Simulation summary

compound	symmetry	functional	density of states within about 0.2 eV of the Fermi level [states/eV per atom]	shear modulus (Hill average) [GPa]	Young's modulus (Hill average) [GPa]	elastic constant C11 [GPa]	elastic constant C12 [GPa]	elastic constant C13 [GPa]
La2Ni2SnSiC2	P4mm	DFT (PBEsol)	0.479	48.78	128.5	165.5	91.14	87.13